According to diffusion Monte Carlo on cohesion (with LDA's fixed nodes, against r2SCAN), rhombohedral Al2SrSb2O7 [R32, no. 155] has a correction by diffusion Monte Carlo to the cohesive energy of 0.02 eV per atom.

At the diffusion Monte Carlo on cohesion (with LDA's fixed nodes, against r2SCAN) level, cotunnite-type CaH2 shows a correction by diffusion Monte Carlo to the cohesive energy of -0.09 eV per atom.

At the diffusion Monte Carlo on cohesion (with LDA's fixed nodes, against r2SCAN) level, ferroelectric RbH2PO4 [Fdd2] shows a correction by diffusion Monte Carlo to the cohesive energy of 0.01 eV per atom.

At the diffusion Monte Carlo on cohesion (with LDA's fixed nodes, against r2SCAN) level, orthorhombic MgSiAsP [I2_12_12_1, no. 24] shows a correction by diffusion Monte Carlo to the cohesive energy of -0.03 eV per atom.

According to diffusion Monte Carlo on cohesion (with LDA's fixed nodes, against r2SCAN+rVV10), KTe3O6F [R-3] has a correction by diffusion Monte Carlo to the cohesive energy of -0.30 eV per atom.

According to diffusion Monte Carlo on cohesion (with LDA's fixed nodes, against r2SCAN+rVV10), Sr2(CN2)F2 [P-3m1] has a correction by diffusion Monte Carlo to the cohesive energy of -0.11 eV per atom.

At the diffusion Monte Carlo on cohesion (with LDA's fixed nodes, against r2SCAN) level, rhombohedral CsAsF6 [R-3, no. 148] shows a correction by diffusion Monte Carlo to the cohesive energy of 0.06 eV per atom.